Computed values

According to PBEsol, ZnAu2Sr2Si5 (Amm2) has a cell volume per atom of 19.3 Å³/atom.
According to HSE06+D3, NOClF4 (I4cm) has a cell volume per atom of 14.3 Å³/atom.